First-principles data

With DFT (r2SCAN), we obtain for tetragonal Ga2AuNi2 (space group #127) an ε2 at 0.5 eV excluding the intraband (Drude) term of 35, an ε2 at 0.75 eV excluding the intraband (Drude) term of 31, an ε2 at 1 eV excluding the intraband (Drude) term of 28, an ε2 at 1.25 eV excluding the intraband (Drude) term of 19, an ε2 at 1.5 eV excluding the intraband (Drude) term of 15 and an ε2 at 2 eV excluding the intraband (Drude) term of 20. Calculations on LuPdSn (space group P-62m) with DFT (r2SCAN) yield an ε2 at 3 eV excluding the intraband (Drude) term of 16 and an ε2 at 5 eV excluding the intraband (Drude) term of 7.5. With DFT (r2SCAN), we obtain for monoclinic MgY5S6 (space group #12) an ε2 at 3 eV excluding the intraband (Drude) term of 1.1 and an ε2 at 5 eV excluding the intraband (Drude) term of 3.4. Calculations on monoclinic AgCu3 (space group #15) with DFT (r2SCAN) yield an ε2 at 3 eV excluding the intraband (Drude) term of 6.1 and an ε2 at 5 eV excluding the intraband (Drude) term of 4.9. Calculations on tetragonal Zn2AuAg (space group #123) with DFT (r2SCAN) yield an ε2 at 3 eV excluding the intraband (Drude) term of 6.3 and an ε2 at 5 eV excluding the intraband (Drude) term of 3.6. Calculations on cubic Cu4NiHf (space group #216) with DFT (r2SCAN) yield an ε2 at 0.5 eV excluding the intraband (Drude) term of 108, an ε2 at 0.75 eV excluding the intraband (Drude) term of 66, an ε2 at 1 eV excluding the intraband (Drude) term of 33, an ε2 at 1.25 eV excluding the intraband (Drude) term of 12, an ε2 at 1.5 eV excluding the intraband (Drude) term of 21 and an ε2 at 2 eV excluding the intraband (Drude) term of 33. With DFT (r2SCAN), we obtain for tetragonal Zn4Ni2Ca (space group #139) an ε2 at 0.5 eV excluding the intraband (Drude) term of 80, an ε2 at 0.75 eV excluding the intraband (Drude) term of 40, an ε2 at 1 eV excluding the intraband (Drude) term of 28, an ε2 at 1.25 eV excluding the intraband (Drude) term of 19, an ε2 at 1.5 eV excluding the intraband (Drude) term of 15 and an ε2 at 2 eV excluding the intraband (Drude) term of 12. With DFT (r2SCAN), we obtain for tetragonal Rh4NiNb4 (space group #139) an ε2 at 3 eV excluding the intraband (Drude) term of 29 and an ε2 at 5 eV excluding the intraband (Drude) term of 11. With DFT (r2SCAN), we obtain for CaPd2Au3 (space group P6/mmm) an ε2 at 3 eV excluding the intraband (Drude) term of 11 and an ε2 at 5 eV excluding the intraband (Drude) term of 4.2. With DFT (r2SCAN), we obtain for orthorhombic Al3Cu2NiTiHf2 (space group #38) an ε2 at 3 eV excluding the intraband (Drude) term of 14 and an ε2 at 5 eV excluding the intraband (Drude) term of 9.5. With DFT (r2SCAN), we obtain for hexagonal SnTi4Hf (space group #191) an ε2 at 0.5 eV excluding the intraband (Drude) term of 42, an ε2 at 0.75 eV excluding the intraband (Drude) term of 32, an ε2 at 1 eV excluding the intraband (Drude) term of 41, an ε2 at 1.25 eV excluding the intraband (Drude) term of 34, an ε2 at 1.5 eV excluding the intraband (Drude) term of 31 and an ε2 at 2 eV excluding the intraband (Drude) term of 25. With r2SCAN+rVV10, we obtain for trigonal AsP (space group #156) an ε2 at 3 eV excluding the intraband (Drude) term of 5.4 and an ε2 at 5 eV excluding the intraband (Drude) term of 12. With DFT (r2SCAN), we obtain for tetragonal Pt9Mg2Ge (space group #123) an ε2 at 3 eV excluding the intraband (Drude) term of 17 and an ε2 at 5 eV excluding the intraband (Drude) term of 6.4. Calculations on Ba2Mg6Al3 (space group P-62m) with DFT (r2SCAN) yield an ε2 at 3 eV excluding the intraband (Drude) term of 10 and an ε2 at 5 eV excluding the intraband (Drude) term of 2.4. With DFT (r2SCAN), we obtain for hexagonal Ga2CuRh3Mg3 (space group #189) an ε2 at 3 eV excluding the intraband (Drude) term of 12 and an ε2 at 5 eV excluding the intraband (Drude) term of 8.7. Calculations on Ta2Nb4Mo (space group P-1) with DFT (r2SCAN) yield an ε2 at 0.5 eV excluding the intraband (Drude) term of 98, an ε2 at 0.75 eV excluding the intraband (Drude) term of 32, an ε2 at 1 eV excluding the intraband (Drude) term of 16, an ε2 at 1.25 eV excluding the intraband (Drude) term of 14, an ε2 at 1.5 eV excluding the intraband (Drude) term of 16 and an ε2 at 2 eV excluding the intraband (Drude) term of 20.